Simulation summary

Co2 Ge2 U1 [I4/mmm, no. 139] | rVV10 | total spin moment: 2.99 μB/formula unit
C8 Hf4 S5 Zr8 [Pm, no. 6] | r²SCAN | total spin moment: 0.00 μB/formula unit